CuGa<sub>2</sub>AsSe<sub>2</sub> [I-4m2, No. 119], carbon on the arsenic site (C<sub>As</sub>), at the allowed chemical potentials that minimize its formation energy by r2SCAN with HSE06 band edges → E<sub>form</sub> (E<sub>F</sub> at midgap) 1.68 eV
Rb<sub>2</sub>AgAs<sub>3</sub>Se<sub>6</sub> [P2<sub>1</sub>/c, No. 14], germanium on the arsenic site (Ge<sub>As</sub>), Wyckoff 4e, fractional coordinates (0.34, 0.54, 0.37), defect formation energy minimized over allowed chemical potentials by r2SCAN+rVV10 with HSE06 band edges → E<sub>form</sub> (E<sub>F</sub> at midgap) 0.58 eV
wurtzite AlSb [P6<sub>3</sub>mc, No. 186], hydrogen in an interstitial position (H<sub>i</sub>), at the allowed chemical potentials that minimize its formation energy by r2SCAN+rVV10 with HSE06 band edges → E<sub>form</sub> (E<sub>F</sub> at midgap) 1.55 eV
C<sub>20</sub>H<sub>44</sub>Li<sub>2</sub>N<sub>4</sub> [P-1, No. 2], oxygen on the nitrogen site (O<sub>N</sub>), 2i site, fractional coordinates 0.11, 0.59, 0.21, in equilibrium with the competing phases the host would decompose into by r2SCAN+rVV10 with HSE06 band edges → E<sub>form</sub> (E<sub>F</sub> at midgap) 1.62 eV
chalcopyrite AgAlSe2 [I-42d], Se on Al's site, in the growth that favours it most by r2SCAN with HSE06 band edges → E<sub>form</sub> (E<sub>F</sub> at midgap) 1.70 eV
SnB<sub>2</sub>O<sub>3</sub>F<sub>2</sub> [P31m, No. 157], missing tin atom (v<sub>Sn</sub>), at the allowed chemical potentials that minimize its formation energy by r2SCAN+rVV10 with HSE06 band edges (remark: further charges may be stable) → E<sub>form</sub> (E<sub>F</sub> at midgap) -0.46 eV
Mg<sub>6</sub>SnO<sub>8</sub> [Fm-3m, No. 225], missing oxygen atom (v<sub>O</sub>), Wyckoff 24e, fractional coordinates (0.24, 0, 0), defect formation energy minimized over allowed chemical potentials by r2SCAN with HSE06 band edges (remark: further charges may be stable; The perfect crystal gains by a distortion that a defect or a carrier set off in another calculation, so it is probably unstable at 0 K, and these numbers are for the undistorted form) → E<sub>form</sub> (E<sub>F</sub> at midgap) 2.39 eV
MgSiO<sub>3</sub> perovskite, erbium on the magnesium site (Er<sub>Mg</sub>), at the allowed chemical potentials that minimize its formation energy by r2SCAN with HSE06 band edges (remark: further charges may be stable) → E<sub>form</sub> (E<sub>F</sub> at midgap) 0.63 eV